First-principles data

Q: What does PBE give for CuAl2-type Zr$_{2}$Ni?
A: The unit cell volume is 221.4 Å³ and the number of atoms in the cell is 12.

Q: What does MACE-MPA-0 (machine-learned potential) give for Ge$_{2}$ZrTiO$_{8}$ (space group No. 21)?
A: The unit cell volume is 292.2 Å³, the number of formula units Z is 2 and the volume per atom is 12.17 Å³.

Q: What does LDA give for the cesium rubidium telluride Cs$_{3}$Rb$_{5}$Te$_{4}$ (space group No. 6)?
A: The unit cell volume is 518.0 Å³ and the number of formula units Z is 1.

Task: estimate the r2SCAN result for GaMo3N5 (space group Cm).
Answer: unit cell volume (Z = 12) 1120 Å³ and volume per atom 10.37 Å³

Q: What does r²SCAN+D3(BJ) give for SrSiAs$_{2}$ (space group No. 122)?
A: The unit cell volume is 398.1 Å³ and the number of atoms in the cell is 16.

Task: estimate the MS2 result for NiSi (space group Pmmn).
Answer: unit cell volume (4 atoms) 45.05 Å³ and volume per atom 11.26 Å³

Task: estimate the PBEsol result for FeCr2Te4 (space group Fd-3m).
Answer: unit cell volume (56 atoms) 1349 Å³ and volume per atom 24.09 Å³

Q: What does revPBE0 give for the magnesium mercury telluride MgHg$_{3}$Te$_{4}$ (space group No. 38)?
A: The unit cell volume is 569.1 Å³, the number of formula units Z is 2 and the volume per atom is 35.57 Å³.

Task: estimate the LDA result for hexagonal diamond Si (space group P63/mmc).
Answer: unit cell volume 78.22 Å³ and number of atoms in the cell 4

Q: What does PBEsol give for the niobium phosphide NbP (space group No. 187)?
A: The unit cell volume is 31.16 Å³ and the number of atoms in the cell is 2.

Q: What does r2SCAN give for Y$_{3}$NiPt$_{2}$Sn$_{3}$ intermetallic (space group No. 189)?
A: The unit cell volume is 188.6 Å³ and the number of formula units Z is 1.

Q: What does r²SCAN+rVV10 give for Na3Er2SbTe6 (space group C2/m)?
A: The unit cell volume (24 atoms) is 738.2 Å³.

Q: What does r²SCAN+rVV10 give for Li2ThI6 (space group P-31m)?
A: The unit cell volume is 329.0 Å³ and the number of formula units Z is 1.

Task: estimate the LDA result for BiSb (space group R3m).
Answer: unit cell volume (hexagonal axes) 188.0 Å³ and number of formula units Z 3

Task: estimate the MACE-MPA-0+D3(BJ) (machine-learned potential) result for ordered Sn$_{0.5}$Ge$_{1.5}$SiN$_{4}$ (space group No. 6).
Answer: unit cell volume 172.9 Å³ and number of atoms in the cell 14

Q: What does LDA give for scheelite-type ZrGeO$_{4}$?
A: The unit cell volume is 242.9 Å³ and the number of atoms in the cell is 24.